Crystal & Symmetry & Functional & Result \\
\hline
cubic YHfN2 & Fd-3m & r²SCAN & unit cell volume (64 atoms) 824.3 Å³; volume per atom 12.88 Å³ \\
Mg2GaF7 & P42/mnm & r²SCAN & cell volume V 451.2 Å³; number of formula units Z 4; volume per atom 11.28 Å³ \\
Cu2CaO2 & I41/amd & PBE & unit-cell volume 272.9 Å³; number of atoms in the cell 20 \\
monoclinic In6P2As3Sb & P2/m & r²SCAN & volume of the unit cell (12 atoms) 277.3 Å³ \\
orthorhombic Mg4CuO5 & Immm & r²SCAN & volume of the conventional unit cell 185.1 Å³; number of atoms in the cell 20; volume per atom 9.256 Å³ \\
tetragonal IrPt3 & P4/mmm & SCAN+rVV10 & cell volume 57.81 Å³; number of formula units Z 1 \\
C30H18N6 & P-1 & r2SCAN+rVV10 & volume of the conventional unit cell 528.7 Å³; number of formula units Z 1; volume per atom 9.790 Å³ \\
orthorhombic indium(II) sulfide (InS) & Fmm2 & vdW-DF3-opt2 & volume of the conventional unit cell 427.3 Å³; number of formula units Z 8; volume per atom 26.70 Å³ \\